DFT results

RbBe₂F₅ (space group P31m) by r²SCAN+rVV10 → volumetric mass density 3.18 g/cc, energy relative to the most stable decomposition products 12 meV atom⁻¹, cohesive energy 5.08 eV per atom
TiTaFe₃Si (space group P6₃mc) by r2SCAN meta-GGA → volumetric mass density 9.08 g/cc, energy relative to the most stable decomposition products 9 meV atom⁻¹, cohesive energy 5.64 eV per atom, total density of states (TDOS) at E_F 0.37 per eV per atom
KAgO (space group I4/mmm) by r²SCAN+rVV10 → volumetric mass density 4.21 g/cc, energy relative to the most stable decomposition products -26 meV atom⁻¹, cohesive energy 3.20 eV per atom [lab value: KAgO (tetragonal, I-4): density = 4.01 g/cm³ (directly measured density)]
4H-tin diselenide (space group P6₃mc) by optB86b-vdW → volumetric mass density 5.85 g/cc, energy relative to the most stable decomposition products -19 meV atom⁻¹ [lab value: SnSe2 (trigonal, P-3m1): density = 6.01 g/cm³]
Mg₁₆TiAl₁₂ (space group I-43m) by r2SCAN meta-GGA → volumetric mass density 2.26 g/cc, energy relative to the most stable decomposition products 47 meV atom⁻¹, cohesive energy 2.62 eV per atom, total density of states (TDOS) at E_F 0.49 per eV per atom
BaIn₂Ga₂ (space group I4/mmm) by DFT (PBEsol) → volumetric mass density 6.71 g/cc, total density of states (TDOS) at E_F 0.20 per eV per atom
PrMgZn₄ (space group F-43m) by r2SCAN meta-GGA → volumetric mass density 6.37 g/cc, energy relative to the most stable decomposition products 104 meV atom⁻¹, total density of states (TDOS) at E_F 0.28 per eV per atom
Rb₂MoBr₆ (space group I4/mmm) by r2SCAN meta-GGA → volumetric mass density 4.15 g/cc, energy relative to the most stable decomposition products -48 meV atom⁻¹, cohesive energy 3.02 eV per atom
Mg(ClO₄)₂ (magnesium perchlorate) (space group C2/m) by r2SCAN meta-GGA → volumetric mass density 2.43 g/cc, energy relative to the most stable decomposition products 86 meV atom⁻¹, cohesive energy 2.98 eV per atom [lab value: Mg(ClO4)2 (P21/c): density = 2.6 g/cm³ (298 K)]
CaNbO₃ (space group P-1) by r2SCAN meta-GGA → volumetric mass density 4.61 g/cc, energy relative to the most stable decomposition products 98 meV atom⁻¹, cohesive energy 6.43 eV per atom
scacchite (manganese chloride) by r2SCAN meta-GGA → volumetric mass density 2.92 g/cc, energy relative to the most stable decomposition products -418 meV atom⁻¹, cohesive energy 3.56 eV per atom [lab value: density = 2.977 g/cm³ (scacchite, given as specific gravity), cohesive energy = 3.5 eV per atom (heats of formation)]
ReAsO₆ (space group R-3) by r2SCAN meta-GGA → volumetric mass density 6.92 g/cc, energy relative to the most stable decomposition products 100 meV atom⁻¹, cohesive energy 4.78 eV per atom
fluorite-type PtGa₂ by DFT (PBEsol) → volumetric mass density 10.71 g/cc, total density of states (TDOS) at E_F 0.38 per eV per atom
SrAs₃ (strontium triarsenide) (space group C2/m) by r²SCAN+rVV10 → volumetric mass density 5.19 g/cc, energy relative to the most stable decomposition products -50 meV atom⁻¹, cohesive energy 3.53 eV per atom, total density of states (TDOS) at E_F 0.06 per eV per atom
RbSnTaO₅ (space group P2₁/m) by r2SCAN meta-GGA → volumetric mass density 5.84 g/cc, energy relative to the most stable decomposition products 67 meV atom⁻¹, cohesive energy 5.69 eV per atom
Ag₃Sn (space group Pm-3m) by DFT (PBEsol) → volumetric mass density 10.10 g/cc, mean nearest-neighbour distance 2.951 Å, lattice parameter a 4.174 Å, mean Ag-site bond distance (CN = 12) 2.951 Å [lab value: Ag3Sn (Cu3Ti type (oP8), Pmmn): density = 9.93 g/cm³]
Cu₂ThO₄ (space group I4₁/a) by r2SCAN meta-GGA → volumetric mass density 8.44 g/cc, cohesive energy 5.74 eV per atom
KP2 (space group R-3m) by r2SCAN meta-GGA → volumetric mass density 2.01 g/cc, energy relative to the most stable decomposition products 114 meV atom⁻¹, cohesive energy 2.95 eV per atom, total density of states (TDOS) at E_F 0.53 per eV per atom
K₂Co₂O₅ (space group C2/m) by r²SCAN+U → volumetric mass density 3.45 g/cc, energy relative to the most stable decomposition products 162 meV atom⁻¹
NaPtGe (space group P213) by r2SCAN meta-GGA → volumetric mass density 6.91 g/cc, cohesive energy 3.95 eV per atom, total density of states (TDOS) at E_F 0.45 per eV per atom
MgMoN2 (space group P63/mmc) by r2SCAN meta-GGA → volumetric mass density 6.34 g/cc, energy relative to the most stable decomposition products -211 meV atom⁻¹
La₂RhPt (space group Pm-3m) by r2SCAN meta-GGA → volumetric mass density 10.11 g/cc, cohesive energy 5.67 eV per atom, total density of states (TDOS) at E_F 0.44 per eV per atom
BaPt6B4 (space group P6/mmm) by r2SCAN meta-GGA → volumetric mass density 12.85 g/cc, energy relative to the most stable decomposition products 64 meV atom⁻¹, cohesive energy 5.97 eV per atom, total density of states (TDOS) at E_F 0.22 per eV per atom
K₂Pb₂S₃ (space group I2₁3) by r2SCAN meta-GGA → volumetric mass density 4.36 g/cc, cohesive energy 3.27 eV per atom
Rh₃Te (space group P6₃/mmc) by DFT (PBE) → volumetric mass density 11.45 g/cc, energy relative to the most stable decomposition products 190 meV atom⁻¹, cohesive energy 4.87 eV per atom, total density of states (TDOS) at E_F 1.16 per eV per atom
Ir₂FeGa (space group P4/mmm) by r2SCAN meta-GGA → volumetric mass density 15.48 g/cc, energy relative to the most stable decomposition products 22 meV atom⁻¹, cohesive energy 5.77 eV per atom, total density of states (TDOS) at E_F 0.27 per eV per atom
NaMgSb (space group P4/nmm) by r²SCAN+rVV10 → volumetric mass density 3.46 g/cc, energy relative to the most stable decomposition products -121 meV atom⁻¹, cohesive energy 2.56 eV per atom
Cs₂LiLaAs₂ (space group Ibam) by r2SCAN meta-GGA → volumetric mass density 4.26 g/cc, energy relative to the most stable decomposition products 71 meV atom⁻¹, cohesive energy 3.03 eV per atom
CaMg₆Pt₃ (space group P-6m2) by r2SCAN meta-GGA → volumetric mass density 6.22 g/cc, cohesive energy 3.49 eV per atom, total density of states (TDOS) at E_F 0.357 per eV per atom
Sc₃Ni₂CuGa₃ (space group P-62m) by r2SCAN meta-GGA → volumetric mass density 6.23 g/cc, cohesive energy 4.38 eV per atom, total density of states (TDOS) at E_F 0.45 per eV per atom
CaAg₂(CN)₄ (space group P2/m) by r2SCAN meta-GGA → volumetric mass density 2.91 g/cc, energy relative to the most stable decomposition products 389 meV atom⁻¹, cohesive energy 5.21 eV per atom
PbBr₂ (lead(II) bromide) (space group Pnnm) by r²SCAN+rVV10 → volumetric mass density 5.62 g/cc, energy relative to the most stable decomposition products 48 meV atom⁻¹, cohesive energy 3.03 eV per atom [lab value: PbBr2 (Pnma): density = 6.66 g/cm³ (given as specific gravity), cohesive energy = 2.42 eV per atom (heats of formation)]